* Pnnm copper diselenide (010)/P-3m1 neodymium oxide (0001) interface: r²SCAN+rVV10 minimum interfacial distance 2.81 Å, interfacial dipole 0.09 eV
* Zn3AuY4 in P4/mmm, no. 123: r²SCAN width of the photon-energy range with hyperbolic dispersion 0.00 eV, mean imaginary dielectric constant ε₂ due to interband transitions at wavelengths of 800 to 2500 nm 26
* ZrInSb in P4/nmm: r²SCAN+rVV10 shear modulus μ 38.4 GPa, Young's modulus (Y) 95.0 GPa, Poisson ratio (ν) 0.24, mass density 7.43 g/cm3, incompressibility K 59.5 GPa, Ranganathan–Ostoja-Starzewski anisotropy index 1.7
* GaLi2F5 in P4/mmm, no. 123: HSE lowest zone-center optical phonon frequency (negative if imaginary) -287.6 cm⁻¹
* NpCr2Na2S6 in C2/m, no. 12: r²SCAN formation energy per atom -1.42 eV per atom
* SnZnAu2 in P21/m, no. 11: r²SCAN width of the photon-energy range with hyperbolic dispersion 0.00 eV, mean imaginary dielectric constant ε₂ due to interband transitions at wavelengths of 800 to 2500 nm 60
* Ge20S9Se71 glass: r²SCAN+rVV10 (remark: a learned potential made the glass) harmonic specific heat at 100 K 0.225 kJ/(kg K), harmonic specific heat at 150 K 0.271 kJ/(kg K), harmonic specific heat at 200 K 0.296 kJ/(kg K), harmonic specific heat at 250 K 0.310 kJ/(kg K), harmonic specific heat at 300 K 0.318 kJ/(kg K), harmonic specific heat at 400 K 0.327 kJ/(kg K)
* Ce10S19 in P42/n: r²SCAN saturation magnetic polarisation Js 0.18 T, spin polarization P at the Fermi energy 89 %
* GaCr2VB4 in Pmmm, no. 47: GGA-PBEsol (remark: without LO-TO splitting) maximum zone-center phonon frequency (no LO-TO splitting) 927 cm⁻¹
* BiInNi2Zr2 in I-42d, no. 122: r²SCAN rms displacement of Bi along c at 298 K 0.068 Å, √⟨u_⊥c²⟩ of Bi at 298 K 0.066 Å
* PdV2S2Se4 in C2/m, sheet, 1 layer: r²SCAN+rVV10 cleaving energy 0.42 J m⁻²
* In2LaSr in P4/mmm, no. 123: r²SCAN (remark: metallic, and in good metals electrons carry most of the heat) B/G ratio 1.91, longitudinal wave velocity 3.44 km s⁻¹, S-wave velocity VS 1.91 km s⁻¹, average elastic wave velocity vm 2.13 km s⁻¹, Debye temperature TD 199 K, minimum lattice thermal conductivity 0.40 W m⁻¹ K⁻¹
* Cu2Ag2TeO6 in C2/m, no. 12: r²SCAN formation energy per atom -0.71 eV per atom
* Nb2ZrSi2 in P4/mbm, no. 127: r²SCAN+SOC average DOS within approximately ±0.2 eV of the Fermi level 0.231 states/eV per atom
* LuKTe2 in R-3m, no. 166: r²SCAN+rVV10 shifted to the HSE06 gap long-wavelength refractive index 2.48, high-frequency dielectric constant 6.15, n(589 nm) 2.72, Δn (long-wavelength limit) 0.158, optical birefringence at 589 nm 0.261, direct optical absorption onset E_onset at 1 μm⁻¹ 3.19 eV
* Fe4Cu3PrO12 in Im-3, no. 204: r²SCAN+U maximum sphere-projected spin moment ms without 4f moments 3.91 μB, altermagnetic stabilisation energy, min E_other − min EAM -54 meV per magnetic atom
* SnCdCu2SeS3 in Cm, no. 8, electron transport: r²SCAN+SOC (remark: The undoped crystal's own electrons and holes change the coefficient by 10 μV/K or more up to 10¹⁸ per cm³ at 600 K and up to 10¹⁹ at 900 K, and the second set's often at heavier doping and lower temperature too. Those values hang on the gap, and on giving electrons and holes the same relaxation time. r2SCAN usually makes a gap too narrow. HSE06 gives these bands a gap of 0.97 eV) maximum power factor divided by relaxation time at 300 K 0.95 ×10¹⁰ W/(m K² s), maximum power factor divided by relaxation time at 600 K 3.6 ×10¹⁰ W/(m K² s), maximum power factor divided by relaxation time at 900 K 9.6 ×10¹⁰ W/(m K² s)
* Zr4NiGa in P4/mcc, at 3 GPa: PET-OMat-S (machine-learned potential) atomic volume 18.9 Å³/atom
* GaSi2O6 in P-1, no. 2: DD-RSH-CAM with spin-orbit coupling calculated difference between the lowest direct and fundamental band gaps (E_dir − Eg) in DD-RSH-CAM 0.00 eV
* dizinc titanate (Zn2TiO4) in P4322, no. 95, (100) face, top layer a half-occupied layer of Zn, then 2 O: r²SCAN E_surf 1.32 J m⁻²
* Au4Sr4Ba3 in Immm, no. 71: r²SCAN atomic volume 36.6 Å³/atom
* ScMnZnS4 in Imma, no. 74: r²SCAN+SOC spin magnetization 0.34 T
* InZr4Ge in P4/mcc, no. 124: r²SCAN real part of the dielectric function at 633 nm 1.1, ε2 at 633 nm 18
* Cu3K2CsAs2 in R-3m, no. 166: HSE calculated bandgap 1.84 eV
* V2Fe3Al in P4/mmm: GGA-PBEsol lowest zone-center optical phonon frequency (negative if imaginary) 147.7 cm⁻¹
* ullmannite-type IrBiSe: r²SCAN average on-site IFC (Bi) 202 N/m, average on-site IFC (Ir) 228 N/m, average on-site IFC (Se) 169 N/m
* Be3ZnSe4 in P-43m, no. 215: r²SCAN powder d_eff 5.22 pm/V, maximum SHG coefficient d for parallel pump and harmonic polarizations 7.13 pm/V, n 2.403, Miller's delta 0.048 pm/V
* Mg2Si2As3P in C2, no. 5, Nb_Si, optimal growth conditions for forming the defect: r²SCAN with HSE06 band edges formation energy (charge +1, Fermi level at VBM) 1.63 eV, formation energy (charge 0, Fermi level at VBM) 2.41 eV, formation energy (charge -1, Fermi level at VBM) 4.07 eV, formation energy (charge -2, Fermi level at VBM) 6.67 eV
* BaSiN2 in I-42d, no. 122, +2.4% (110) biaxial strain: PET-OMat-S (machine-learned potential) E(ε) − E(0) 7.227 meV atom⁻¹, direction-averaged in-plane stress σip (positive for tension) 3.158 GPa
* Zn3Rh4Sc in R-3m, no. 166: r²SCAN real part of the dielectric function at 633 nm 0.02, ε2 at 633 nm 17
* Nb3RhS6 in P-1, no. 2: r²SCAN real part of the dielectric function at 633 nm 3.2, ε2 at 633 nm 13
* Ga4HgAs4Se in R3m, no. 160, ε = +3.6% along [1-100], all other strain components zero: r²SCAN E(ε) − E(0) 10.86 meV atom⁻¹, uniaxial stress (tension positive) 4.023 GPa